We ran r2SCAN on Ni8GaB2 [#12] and found that its field gradient Vzz (Ga) is 2.54 ×10²¹ V/m², its field gradient's asymmetry (Ga) is 0.80, its quadrupole coupling size (Ga) is 10.5 MHz, its highest NQR line (Ga) is 5.79 MHz, its field gradient Vzz (B) is 0.35 ×10²¹ V/m² and its field gradient's asymmetry (B) is 0.58.
We ran r2SCAN on ordered ZrGa0.75Al0.25 [#25] and found that its field gradient Vzz (Al) is 0.88 ×10²¹ V/m², its field gradient's asymmetry (Al) is 0.17, its quadrupole coupling size (Al) is 3.12 MHz and its highest NQR line (Al) is 0.930 MHz.
When Y2Zn2Se [#166] is calculated with r2SCAN, the field gradient Vzz (Se) is -2.30 ×10²¹ V/m² and the field gradient's asymmetry (Se) is 0.00.
When MgZr3 [Pmmn] is calculated with r2SCAN, the field gradient Vzz (Mg) is -0.47 ×10²¹ V/m², the field gradient's asymmetry (Mg) is 0.11, the quadrupole coupling size (Mg) is 2.25 MHz and the highest NQR line (Mg) is 0.674 MHz.
When BaMn2(PO4)2 [#142] is calculated with r2SCAN+U, the field gradient Vzz (Ba) is 2.68 ×10²¹ V/m², the field gradient's asymmetry (Ba) is 0.00, the quadrupole coupling size (Ba) is 15.3 MHz, the highest NQR line (Ba) is 7.64 MHz, the field gradient Vzz (Mn) is 2.58 ×10²¹ V/m² and the field gradient's asymmetry (Mn) is 0.15.
We ran r2SCAN on Ag3O [#162] and found that its field gradient Vzz (Ag) is 9.98 ×10²¹ V/m², its field gradient's asymmetry (Ag) is 0.59, its field gradient Vzz (O) is 2.96 ×10²¹ V/m², its field gradient's asymmetry (O) is 0.00, its quadrupole coupling size (O) is 1.83 MHz and its highest NQR line (O) is 0.550 MHz.
We ran r2SCAN+rVV10 on C11H12Cl3N2O2PS [#2] and found that its field gradient Vzz (P) is -2.38 ×10²¹ V/m², its field gradient's asymmetry (P) is 0.63, its field gradient Vzz (S) is 18.7 ×10²¹ V/m², its field gradient's asymmetry (S) is 0.80, its quadrupole coupling size (S) is 31.4 MHz and its highest NQR line (S) is 17.3 MHz.
We ran r2SCAN on ordered In0.25Al0.75As [#215] and found that its field gradient Vzz (In) is 0.00 ×10²¹ V/m², its field gradient Vzz (Al) is -0.59 ×10²¹ V/m², its field gradient's asymmetry (Al) is 0.00, its quadrupole coupling size (Al) is 2.11 MHz, its highest NQR line (Al) is 0.632 MHz and its field gradient Vzz (As) is 2.36 ×10²¹ V/m².
When TmCoGe [#62] is calculated with r2SCAN, the field gradient Vzz (Co) is -5.81 ×10²¹ V/m², the field gradient's asymmetry (Co) is 0.71, the quadrupole coupling size (Co) is 59.0 MHz, the highest NQR line (Co) is 12.0 MHz, the field gradient Vzz (Ge) is -4.09 ×10²¹ V/m² and the field gradient's asymmetry (Ge) is 0.66.
We ran r2SCAN on Ti2Cu2Zn [#65] and found that its field gradient Vzz (Ti) is 1.87 ×10²¹ V/m², its field gradient's asymmetry (Ti) is 0.08, its quadrupole coupling size (Ti) is 11.1 MHz, its highest NQR line (Ti) is 2.39 MHz, its field gradient Vzz (Cu) is 2.78 ×10²¹ V/m² and its field gradient's asymmetry (Cu) is 0.88.
When CdBeSe2 [#115] is calculated with r2SCAN, the field gradient Vzz (Cd) is -7.19 ×10²¹ V/m², the field gradient's asymmetry (Cd) is 0.00, the field gradient Vzz (Be) is 0.149 ×10²¹ V/m², the field gradient's asymmetry (Be) is 0.00, the quadrupole coupling size (Be) is 0.190 MHz and the highest NQR line (Be) is 0.095 MHz.
We ran r2SCAN on La4FeAl [#2] and found that its field gradient Vzz (Fe) is 1.56 ×10²¹ V/m², its field gradient's asymmetry (Fe) is 0.82, its field gradient Vzz (Al) is -1.14 ×10²¹ V/m², its field gradient's asymmetry (Al) is 0.13, its quadrupole coupling size (Al) is 4.05 MHz and its highest NQR line (Al) is 1.21 MHz.
We ran r2SCAN on SrRhGa2 [Cmcm] and found that its field gradient Vzz (Sr) is -6.69 ×10²¹ V/m², its field gradient's asymmetry (Sr) is 0.77, its quadrupole coupling size (Sr) is 49.4 MHz, its highest NQR line (Sr) is 7.81 MHz, its field gradient Vzz (Rh) is 6.52 ×10²¹ V/m² and its field gradient's asymmetry (Rh) is 0.03.
When CsLiSrBr4 [#11] is calculated with r2SCAN+rVV10, the field gradient Vzz (Cs) is -4.83 ×10²¹ V/m², the field gradient's asymmetry (Cs) is 0.55, the quadrupole coupling size (Cs) is 0.401 MHz, the highest NQR line (Cs) is 0.083 MHz, the field gradient Vzz (Li) is -0.029 ×10²¹ V/m² and the field gradient's asymmetry (Li) is 0.05.
We ran r2SCAN on ordered ZrPd2Ga0.5Al0.5 [#164] and found that its field gradient Vzz (Zr) is -6.92 ×10²¹ V/m², its field gradient's asymmetry (Zr) is 0.00, its quadrupole coupling size (Zr) is 29.4 MHz, its highest NQR line (Zr) is 8.83 MHz, its field gradient Vzz (Ga) is 11.0 ×10²¹ V/m² and its field gradient's asymmetry (Ga) is 0.00.
When Nb2VCo3 [#194] is calculated with r2SCAN, the field gradient Vzz (Nb) is 1.54 ×10²¹ V/m², the field gradient's asymmetry (Nb) is 0.49, the quadrupole coupling size (Nb) is 11.9 MHz, the highest NQR line (Nb) is 1.95 MHz, the field gradient Vzz (V) is -2.56 ×10²¹ V/m² and the field gradient's asymmetry (V) is 0.38.